First-principles data

Q: What does DFT-r2SCAN give for Hf4ZnN2 (space group Cmcm, #63)?
A: The unit cell volume (Z = 4) is 415.2 Å³.

Q: What does GFN1-xTB (tight binding) give for In2Ga2N3Sb (space group P3m1, #156)?
A: The conventional cell volume is 131.4 Å³, the number of formula units Z is 1 and the volume per atom is 16.43 Å³.

Task: estimate the DFT-r2SCAN result for KPbBiTeO6 (space group R-3, #148).
Answer: unit cell volume (hexagonal axes, Z = 6) 1024 Å³

Q: What does r2SCAN+U give for Ca2YMoO6 (space group P21/c)?
A: The conventional cell volume is 258.8 Å³ and the number of formula units Z is 2.

Q: What does SCAN give for La4Cu6MnS10 (space group P-1, #2)?
A: The cell volume V (21 atoms) is 404.5 Å³.

Task: estimate the vdW-DF3-opt1 result for MgCaTe2 (space group P4/mmm, #123).
Answer: unit cell volume (4 atoms) 114.7 Å³

Task: estimate the DFT-r2SCAN result for TiVC2 (space group P-3m1, #164).
Answer: unit cell volume 113.9 Å³ and number of atoms in the cell 12

Task: estimate the SevenNet-0 (machine-learned potential) result for GeIrF6 (space group P3, #143).
Answer: unit cell volume (24 atoms) 325.0 Å³

Q: What does MACE-MPA-0 (machine-learned potential) give for Cu3AlS4 (space group I-42m, #121)?
A: The volume of the conventional unit cell (Z = 2) is 294.6 Å³.

Task: estimate the PET-OMat-S (machine-learned potential) result for GeSc2SeTe3 (space group Imm2, #44).
Answer: volume of the unit cell 394.9 Å³ and number of formula units Z 2

Task: estimate the DFT-HSE06 result for YCo2P2 (space group I4/mmm).
Answer: volume of the conventional unit cell (10 atoms) 136.5 Å³

Q: What does DFT-r2SCAN give for Al11O15N (space group P1, #1)?
A: The unit cell volume (Z = 1) is 247.9 Å³.